First-principles data

ZrAuGaSn [Pmmm] was studied in r2SCAN meta-GGA, where its Fermi-level density of states equals 0.38 per eV per atom.

Within r2SCAN meta-GGA, In5 Ir1 Th1 [P4/mmm, no. 123] is found to have a formation energy of -0.45 eV per atom.

Within r2SCAN meta-GGA, C4 N1 Nb4 Sc1 [I4/mmm, no. 139] is found to have a formation energy of -0.93 eV per atom.

Within r2SCAN meta-GGA, Cd2 H2 O6 S1 [P21/c, no. 14] is found to have a formation energy of -1.40 eV per atom.

Within r²SCAN+rVV10, In1 S1 Te1 [P21/c, no. 14] is found to have an average volume per atom of 27.6 Å^3/atom.

Within r2SCAN meta-GGA, Pd2Si on AlP(110) is found to have an interfacial energy of 1.14 J/m^2.

Within r2SCAN meta-GGA, Co9 Hf2 Y1 [R-3m, no. 166] is found to have a formation energy of -0.18 eV per atom.

Within r2SCAN meta-GGA, Al1 Mg1 Y4 Zn2 [P4/mmm, no. 123] (2 + 2 superlattice) is found to have a theoretical band gap E_g of 0.00 eV.

Within r²SCAN+rVV10, the Li2O(111)/Ti(0001) interface (remark: this method failed a lab check: a work of adhesion's change between two substrates) is found to have an ideal work of separation (W_sep) of 1.15 J/m^2, a work of adhesion (capped at twice the metal surface energy) of 1.15 J/m^2 and a Young–Dupré contact angle of 121 °.

Cl6 K1 Pb1 Ti1 [Cc, no. 9] was studied in r²SCAN+U+rVV10, where its depth of the opposite-spin VBM below the overall VBM equals 1.48 eV and its opposite-spin conduction band edge above the CBM equals 0.53 eV.

Ag2 F6 Fe1 [P42/mnm, no. 136] was studied in r²SCAN+U, where its V_zz at the Ag nucleus equals 10.4 ×10²¹ V/m², its EFG asymmetry parameter η at the Ag site equals 0.12, its V_zz at the Fe nucleus equals -3.59 ×10²¹ V/m² and its EFG asymmetry parameter η at the Fe site equals 0.66.

Ba2 In2 Sn1 [C2/m, no. 12] was studied in r2SCAN meta-GGA, where its Bader partial charge averaged over Ba sites equals 1.21 e, its Bader partial charge averaged over In sites equals -0.70 e and its Bader partial charge averaged over Sn sites equals -1.02 e.

Within r2SCAN meta-GGA, Mg1 Ni2 Sn1 [Fm-3m, no. 225] (remark: metallic, and in good metals electrons carry most of the heat) is found to have an electronic thermal conductivity from the Wiedemann–Franz law at room temperature of 86 W/(m K), a B/G of 2.37, a longitudinal wave velocity of 5.17 km/s, a transverse wave speed c_T of 2.68 km/s, a Debye sound velocity v_D of 3.00 km/s, a T_D of 369 K and a minimal lattice thermal conductivity (k_min) of 1.0 W/(m K).

Within r2SCAN meta-GGA, Ce2 Hf2 O5 S2 [I4/mmm, no. 139] is found to have a V_zz at the Hf nucleus of 11.9 ×10²¹ V/m², an EFG asymmetry parameter η at the Hf site of 0.04, a Hf NQCC (absolute value) of 972 MHz, a highest zero-field quadrupole resonance frequency of the Hf nuclei of 208 MHz, a V_zz at the S nucleus of 0.35 ×10²¹ V/m² and an EFG asymmetry parameter η at the S site of 0.45.

zinc silicate [R-3, no. 148] was studied in r2SCAN meta-GGA, where its G equals 36 GPa and its elastic modulus equals 99 GPa.

Within a learned potential, on slabs that it relaxed and DFT didn't, Bi4 Ti1 [P4/mcc, no. 124] (face: (0 0 1)) is found to have an average surface energy of the equilibrium crystal shape from slabs relaxed with a machine-learned potential rather than DFT of 0.42 J/m^2, a fractional contribution of the dominant facet family to the Wulff surface area, using MLFF-relaxed rather than DFT-relaxed slabs of 41 %, a Wulff shape flatness (MLIP-relaxed slabs, no DFT relaxation) of 1, an equilibrium morphology elongation (slabs optimised with an ML potential, not with DFT) of 2.02, a Wulff particle sphericity Ψ (surface slabs relaxed by a machine-learning force field, not DFT) of 0.87 and a {001} contribution to the surface area of the equilibrium crystal shape (ECS), from slabs optimized with an ML potential rather than DFT of 5 %.

Ag1 Al1 Br3 I1 [P1, no. 1] was studied in r2SCAN meta-GGA (remark: doubtful), where its reciprocal of the direction-averaged inverse hole effective mass equals 1.582 mₑ.

Within r2SCAN meta-GGA, Al1 Ge1 Pd5 [P4/mmm, no. 123] is found to have an average QTAIM atomic volume of Pd of 17.4 Å³, an average QTAIM atomic volume of Al of 7.4 Å³ and an average QTAIM atomic volume of Ge of 12.7 Å³.

Cu2GeS3 [Cmc21] was studied in DFT (PBEsol), where its lowest zone-center optical phonon frequency (negative if imaginary) equals 61.86 1/cm, its average lattice thermal conductivity at room temperature equals 9.826 W/(m K) and its average lattice thermal conductivity of the isotopically pure crystal at room temperature equals 9.952 W/(m K). In experiments on Cu2GeS3 (high-temperature modification, F-43m), the thermal conductivity is 1.2 W/(m K) (sample with excess chalcogen).

Ca2Pt6AsP [Pmmn] was studied in r2SCAN meta-GGA, where its As NQCC (absolute value) equals 28.7 MHz, its highest zero-field quadrupole resonance frequency of the As nuclei equals 15.4 MHz, its V_zz at the P nucleus equals -0.80 ×10²¹ V/m² and its EFG asymmetry parameter η at the P site equals 0.78.

Within r²SCAN+U, Mn1 N1 O1 Si1 [Pca21, no. 29] (remark: without LO-TO splitting) is found to have a highest-frequency Γ mode without LO–TO splitting of 974 1/cm.

Within r²SCAN+rVV10, a-Zr0.55Si0.37La0.08O1.401N0.372 (remark: a learned potential made the glass) is found to have a harmonic lattice specific heat C_V at 500 K of 0.595 J/g·K and a harmonic lattice specific heat C_V at 600 K of 0.622 J/g·K.

Cs3 La2 Te6 Y1 [C2/m, no. 12] was studied in HSE06 hybrid DFT, where its theoretical band gap E_g equals 2.13 eV.

Within r²SCAN+rVV10, the tellurium hexafluoride (20-25) surface [R-3, no. 148] is found to have a surface formation energy of 0.13 J/m^2.

a vertical WSe2/HfSe2 heterostructure of monolayers was studied in r²SCAN+rVV10, where its interface binding energy equals 15.6 meV/Å^2, its interlayer distance equals 3.52 Å and its potential step due to the interface dipole equals -0.0436 eV.

Cu1 F5 La1 [C2/c, no. 15] was studied in r2SCAN meta-GGA, where its m_e*[001] equals 18 mₑ, its conduction-band effective mass along the bc-plane normal equals 22 mₑ and its electron effective mass along the b axis equals 32 mₑ.

Within r2SCAN meta-GGA, Mg2 Pd9 V1 [P4/mmm, no. 123] is found to have a V NQCC (absolute value) of 0.882 MHz and a highest zero-field quadrupole resonance frequency of the V nuclei of 0.189 MHz.

Ir1 La2 Pd3 Sb4 [P-4m2, no. 115] was studied in r2SCAN meta-GGA, where its Pd–Sb nearest-neighbor distance equals 2.60 Å, its Ir–Sb nearest-neighbor distance equals 2.67 Å and its La–Ir nearest-neighbor distance equals 3.42 Å.

Within HSE06 hybrid DFT, Sb2AsTe [C2/m] is found to have an average volume per atom of 27.4 Å^3/atom.

Within r²SCAN+rVV10, amorphous Ge29Sb24Se37Te10 (remark: a learned potential made the glass) is found to have a mass density ρ_m of 5.210 g/cm³, a Young's modulus E of 26.559 GPa, a mean coordination number of 2.860, an average bond length of 2.598 Å and an energy of formation from the elements of -0.074 eV per atom.

Ag1 Na2 Nb1 S4 [I-42m, no. 121] was studied in r2SCAN meta-GGA, where its formation energy equals -1.03 eV per atom.

Al2 Cd1 Fe1 Rh4 [P4/mmm, no. 123] was studied in N12, where its net magnetic moment μ equals 0.54 μ_B/atom.